Task: estimate the r2SCAN meta-GGA result for SnFeCeH2 (#63).
Answer: magnetic moment 0.00 μB/formula unit

Q: What does r2SCAN+U give for serrabrancaite (MnPO4·H2O)?
A: The magnetic moment is 0.00 μB/formula unit.

Q: What does r2SCAN meta-GGA give for AlCo4Fe2Nb (#123)?
A: The magnetic moment is 11.58 μB/formula unit.

Task: estimate the r2SCAN+rVV10 result for LaPtSi (I41md).
Answer: magnetic moment 0.00 μB/formula unit

Task: estimate the HSE06+D3 result for TaO2Br (tantalum dioxide bromide) (#63).
Answer: magnetic moment 0.00 μB/formula unit

Q: What does r2SCAN+rVV10 give for Na2Si4O9 (sodium tetrasilicate) (#37)?
A: The magnetic moment is 0.00 μB/formula unit.

Q: What does r2SCAN meta-GGA give for Ga4Hf3O12 (C2/m)?
A: The magnetic moment is 0.00 μB/formula unit.

Task: estimate the r2SCAN meta-GGA result for SnSr4N4 (#2).
Answer: magnetic moment 0.00 μB/formula unit

Task: estimate the r2SCAN meta-GGA result for SnBi2MnO6 (#8) (remark: another spin order may be lower).
Answer: magnetic moment 4.77 μB/formula unit

Task: estimate the r2SCAN+rVV10 result for InAgBa3 (#63).
Answer: magnetic moment 0.00 μB/formula unit

Task: estimate the r2SCAN+rVV10 result for Sm2Te3 (samarium sesquitelluride) (#62) (remark: 4f moments left out).
Answer: magnetic moment 0.00 μB/formula unit

Q: What does GGA-PBEsol give for Sn2NiCo3Y4 (#8) (remark: another spin order may be lower)?
A: The magnetic moment is 1.83 μB/formula unit.

Task: estimate the r2SCAN+rVV10 result for NbInHg2F6 (#166).
Answer: magnetic moment 0.00 μB/formula unit

Q: What does r2SCAN+U give for Fe2AgOF5 (#74)?
A: The magnetic moment is 0.00 μB/formula unit.

Q: What does r2SCAN meta-GGA give for Be3Zn4Si3O13 (#218)?
A: The magnetic moment is 0.00 μB/formula unit.

Q: What does GGA-PBEsol give for L21 GaMnNi2?
A: The magnetic moment is 3.97 μB/formula unit.

Task: estimate the GGA-PBEsol result for CoFeMn (#156).
Answer: magnetic moment 0.16 μB/formula unit

Task: estimate the r2SCAN+U result for Mn2La3Sb3O14 (#166).
Answer: magnetic moment 0.00 μB/formula unit

Q: What does GGA-PBEsol give for MnAl (manganese aluminum) (#221) (remark: another spin order may be lower)?
A: The magnetic moment is 1.87 μB/formula unit.

Task: estimate the GGA-PBEsol result for FeAl (Pm-3m) (remark: other calculations of this phase find no net moment).
Answer: magnetic moment 0.67 μB/formula unit

Q: What does r2SCAN meta-GGA give for Cu6LuO8I (#225)?
A: The magnetic moment is 4.0 μB/formula unit.

Task: estimate the r2SCAN+rVV10 result for SnLaSbO6 (#149).
Answer: magnetic moment 0.00 μB/formula unit

Q: What does r2SCAN meta-GGA give for V4As3 (C2/m)?
A: The magnetic moment is 0.00 μB/formula unit.

Q: What does r2SCAN+rVV10 give for K3NaSn2Se (Fd-3m)?
A: The magnetic moment is 0.00 μB/formula unit.